Calculations on NbWO4 (P21) with r2SCAN yield a conventional cell volume (12 atoms) of 137.4 Å³.
Calculations on B2 AlRu (Pm-3m) with revTPSS yield a conventional cell volume of 26.50 Å³ and a number of formula units Z of 1.
With BEEF-vdW, we obtain for CuAl4 (R-3m) a conventional cell volume (hexagonal axes) of 230.3 Å³ and a number of atoms in the cell of 15.
Calculations on SrNb6O16 (Amm2) with r2SCAN yield a conventional cell volume of 593.9 Å³ and a number of atoms in the cell of 46.
With r2SCAN+SOC, we obtain for Pd7Cu2 (C2/m) a conventional cell volume of 255.8 Å³, a number of formula units Z of 2 and a volume per atom of 14.21 Å³.
Calculations on AgRa2ReO6 (Fm-3m) with revTPSS yield a conventional cell volume (40 atoms) of 622.1 Å³.
With r2SCAN+D4, we obtain for Te6S3O20 (Pm) a conventional cell volume of 854.3 Å³, a number of atoms in the cell of 58 and a volume per atom of 14.73 Å³.
Calculations on LaAlO3 (I4/mcm) with PET-MAD-S 1.6 (machine-learned potential) yield a conventional cell volume (20 atoms) of 215.9 Å³.
Calculations on β′-CdAg with r2SCAN yield a conventional cell volume (2 atoms) of 37.39 Å³.
With SevenNet-l3i5 (machine-learned potential), we obtain for SrCaScRuO6 (R3) a conventional cell volume (hexagonal axes, Z = 3) of 382.9 Å³.
Calculations on Ti2Mo5 (I4/mmm) with SevenNet-l3i5 (machine-learned potential) yield a conventional cell volume (14 atoms) of 223.0 Å³.
Calculations on BaHfN2 (P4/nmm) with PET-OMAD-S (machine-learned potential) yield a conventional cell volume of 140.4 Å³ and a number of formula units Z of 2.
With HSE06, we obtain for TaTiSi2C4 (P3m1) a conventional cell volume of 95.56 Å³ and a number of formula units Z of 1.
With LDA, we obtain for LiBaP (P-62m) a conventional cell volume of 219.2 Å³ and a number of atoms in the cell of 9.
With r2SCAN, we obtain for ScZrF6 (Fm-3m) a conventional cell volume of 562.2 Å³ and a number of atoms in the cell of 32.
With LDA, we obtain for ZrSSe (P63mc) a conventional cell volume of 137.0 Å³ and a number of atoms in the cell of 6.
With PBE+U, we obtain for Ti2GeO6 (C2) a conventional cell volume (Z = 2) of 310.4 Å³.
With r2SCAN, we obtain for CsRbLiSb (P21/m) a conventional cell volume (Z = 2) of 331.4 Å³ and a volume per atom of 41.43 Å³.
With HSEsol, we obtain for Ce2AuZnSi2 (P-6m2) (remark: doubtful) a conventional cell volume (Z = 1) of 131.1 Å³ and a volume per atom of 21.86 Å³.
Calculations on LiNi2BiO4 (C2/m) with PBE+U yield a conventional cell volume (32 atoms) of 428.2 Å³ and a volume per atom of 13.38 Å³.
Calculations on BaSrHfS4 (I4mm) with SevenNet-0 (machine-learned potential) yield a conventional cell volume (14 atoms) of 379.1 Å³.
With SevenNet-0 (machine-learned potential), we obtain for Ta4IrMg3 (Pmmm) a conventional cell volume (8 atoms) of 143.2 Å³.
Calculations on Sc3SnC2 (P63/mmc) with r2SCAN yield a conventional cell volume (Z = 2) of 199.7 Å³ and a volume per atom of 16.64 Å³.
With MS-B86bl, we obtain for Ba2CoPO6 (Fm-3m) a conventional cell volume of 481.7 Å³ and a number of formula units Z of 4.